CoCu2La3O9 (No. 164) was studied in r²SCAN+U, where its density equals 7.29 g/cm³.

SnCdCu2Te3S (No. 8) was studied in r²SCAN+rVV10, where its density equals 5.88 g/cm³, its energy above competing phases equals 32 meV/atom and its cohesive energy equals 3.25 eV/atom.

Within r²SCAN+rVV10, glassy Te39As38Sb23 (remark: a learned potential made the glass) is found to have a density of 5.580 g/cm³, a Young's modulus of 22.975 GPa, a mean coordination of 2.687, a mean bond length of 2.712 Å and a formation energy of 0.073 eV/atom.

amorphous Sn38Zn37In25 oxide was studied in r²SCAN+rVV10 (remark: a learned potential made the glass), where its density equals 6.436 g/cm³, its Young's modulus equals 112.838 GPa, its mean coordination of the cations equals 5.292, its mean bond length equals 2.071 Å and its formation energy equals -1.721 eV/atom.

When FeMoO4 (β (MnMoO4 type, monoclinic), C2/m) is measured, the density is 4.368 g/cm³ (X-ray density). Within r²SCAN+U, FeMoO4 (P2/c) is found to have a density of 5.36 g/cm³ and an energy above competing phases of 10 meV/atom.

Within r²SCAN+rVV10, OsTm5Te4 (No. 12) is found to have a density of 9.32 g/cm³, an energy above competing phases of 11 meV/atom and a states at Fermi level of 0.60 per eV per atom.

Within r2SCAN, V3Si2O8 (No. 14) is found to have a density of 3.95 g/cm³, an energy above competing phases of 46 meV/atom and a cohesive energy of 6.27 eV/atom.

Within r²SCAN+rVV10, amorphous Ge44Si26Se30 (remark: a learned potential made the glass) is found to have a density of 4.321 g/cm³, a Young's modulus of 60.920 GPa, a mean coordination of 3.393, a mean bond length of 2.419 Å and a formation energy of -0.016 eV/atom.

Within r2SCAN, AgLaCaSe2S (No. 63) is found to have a density of 5.49 g/cm³, an energy above competing phases of 36 meV/atom and a cohesive energy of 4.62 eV/atom.

glassy HfO2-La2O3-Al2O3 (molar ratio 74.2:15.1:10.7) was studied in r²SCAN+rVV10 (remark: a learned potential made the glass), where its density equals 7.69 g/cm³.

ScTi2SnC (P4/mmm) was studied in r2SCAN, where its density equals 5.53 g/cm³.

Within r2SCAN, HgAg2SiSe4 (No. 31) is found to have a density of 6.113 g/cm³, a mean distance to the nearest neighbour of 2.414 Å, a lattice constant a of 8.109 Å, a lattice constant b of 7.327 Å, a lattice constant c of 6.952 Å and a mean distance from the Si site to its 4 nearest neighbours of 2.291 Å.

ZnGaON (Pmc21) was studied in r2SCAN, where its density equals 5.86 g/cm³, its energy above competing phases equals 76 meV/atom and its cohesive energy equals 4.06 eV/atom.

RhBa3N3 (No. 176) was studied in r2SCAN, where its density equals 5.84 g/cm³.

Within r²SCAN+rVV10, Hg10GeTcSe4S8 (No. 1) is found to have a density of 7.41 g/cm³, an energy above competing phases of 183 meV/atom and a cohesive energy of 2.36 eV/atom.

amorphous Mo70N30 was studied in r2SCAN (remark: a learned potential made the glass; some cells are partly ordered), where its density equals 9.08 g/cm³.

Within r2SCAN, AuGeNbO5 (No. 14) is found to have a density of 8.04 g/cm³, an energy above competing phases of 134 meV/atom and a cohesive energy of 5.32 eV/atom.

Within r2SCAN, Ca2SeF2 (I4/mmm) is found to have a density of 3.726 g/cm³, a mean distance to the nearest neighbour of 2.491 Å, a lattice constant a of 3.792 Å, a lattice constant c of 12.22 Å and a mean distance from the Ca site to its 4 nearest neighbours of 2.318 Å.

Within r2SCAN, Sc6TiSe8 (Fm-3m) is found to have a density of 4.95 g/cm³.

Within r2SCAN, YLiH4 (No. 88) is found to have a density of 2.54 g/cm³, an energy above competing phases of 79 meV/atom and a cohesive energy of 3.06 eV/atom.

Within r2SCAN, Pt2CuLi (Fm-3m) is found to have a density of 14.65 g/cm³, a mean distance to the nearest neighbour of 2.569 Å, a lattice constant a of 5.933 Å and a mean distance from the Li site to its 8 nearest neighbours of 2.569 Å.

Experimentally, BaSn2S3 (monoclinic) has a density of 4.88 g/cm³ (calculated from X-ray cell). Within r²SCAN+rVV10, BaSn2S3 (C2/c) is found to have a density of 4.59 g/cm³.

glassy HfO2-La2O3-ZrO2-TiO2 (molar ratio 49.7:18.3:18.9:13) was studied in r²SCAN+rVV10 (remark: a learned potential made the glass), where its density equals 7.158 g/cm³, its Young's modulus equals 122.435 GPa, its mean coordination of the cations equals 6.552, its mean bond length equals 2.238 Å and its formation energy equals -3.711 eV/atom.

Within r²SCAN+rVV10, glassy In2O3-SnO2-Ga2O3 (43 mol% In2O3 and 13.3 mol% Ga2O3, balance SnO2) (remark: a learned potential made the glass) is found to have a density of 6.661 g/cm³, a Young's modulus of 116.398 GPa, a mean coordination of the cations of 5.592, a mean bond length of 2.098 Å and a formation energy of -1.812 eV/atom.